Calculated properties

DFT-r2SCAN gives Ir2HfSi [No. 63] a net magnetic moment per f.u. of 0.00 Bohr magnetons. DFT-PBE gives MnCrTi2O6 [R3] (remark: not the ground state) a net magnetic moment per f.u. of 7.27 Bohr magnetons. DFT-r2SCAN predicts that NbFe2Pd9 [No. 123] has a net magnetic moment per f.u. of 0.00 Bohr magnetons. r2SCANh gives HfCd8Sn3Ge4P16 [I-4] a net magnetic moment per f.u. of 0.00 Bohr magnetons.